Computed values

According to r²SCAN+rVV10, monoclinic C12H10MgO5S (C2/c) has an effective electron mass along a* of 1.7 m0, an effective electron mass in the b direction of 5.6 m0 and an electron effective mass along c of 8.1 m0. According to r²SCAN+rVV10, tetragonal TiTl2Cl5F (I4mm) has a m_e* in the ab plane of 1.7 m0 and an electron effective mass along c of 5.2 m0. According to r²SCAN+rVV10, orthorhombic Tl2SeOF4 (Cmcm) has an electron effective mass along c of 0.29 m0, a m_e* along a of 0.56 m0 and an effective electron mass in the b direction of 1.4 m0. At the r2SCAN level, tetragonal HgFr2F4 (I4/mmm) shows a m_e* in the ab plane of 0.53 m0 and an electron effective mass along c of 0.54 m0.